| Compound | Space group | Case | Theory | Theoretical VBM–CBM gap [eV] |
|---|---|---|---|---|
| Nb4GaC2 | Cmcm | - | r²SCAN | 0.0 |
| PbCo(SO4)2 | C2/m | - | HSE | 4.8 |
| OsB | Immm | - | vdW-DF-C09 | 0.0 |
| Pb2SeS3 | Cmmm | - | HSE | 0.4 |
| Cs2Hg3I8 | Cm | on the r2SCAN+rVV10 structure | G0W0 from HSE06 | 3.5 |
| Rb2UNp2Te6 | C2/m | - | r²SCAN+rVV10 | 0.0 |
| Ag2Te2O7 | Imma | - | r²SCAN | 0.0 |
| Tl3BeF5 | I4/mcm | - | HSE | 4.5 |